Na2CoFe2O5 in P21
functional: r2SCAN
volume of the conventional unit cell: 258.4 Å³
number of formula units Z: 2

AlNi in R-3m
functional: HSE06
cell volume V (hexagonal axes, 6 atoms): 73.70 Å³

Zn2GaIn3O8 in R-3m
functional: MACE-MPA-0+D3(BJ) (machine-learned potential)
conventional cell volume (hexagonal axes): 519.6 Å³
number of atoms in the cell: 42

LaMg5Ag4 in P4/mmm
functional: r2SCAN
cell volume: 204.1 Å³
number of atoms in the cell: 10

zinc-blende indium monobismuthide
functional: PET-OMAD-S (machine-learned potential)
unit cell volume: 303.2 Å³
number of atoms in the cell: 8

PtIr7Ge7Si in Cm
functional: MACE-MPA-0 (machine-learned potential)
conventional cell volume (32 atoms): 506.9 Å³

CoPt5P in P4/mmm
functional: r2SCAN
unit cell volume: 104.2 Å³
number of atoms in the cell: 7

In4Ge2TeS in I-4
functional: r2SCAN+rVV10
volume of the conventional unit cell: 476.9 Å³
number of atoms in the cell: 16